We ran DFT (r2SCAN) on Ni2BeSi (#74) and found that its conventional cell volume (16 atoms) is 157.4 Å³ and its volume per atom is 9.840 Å³.
When Be4SiN4 (#199) is calculated with DFT (r2SCAN), the unit-cell volume (Z = 8) is 537.1 Å³.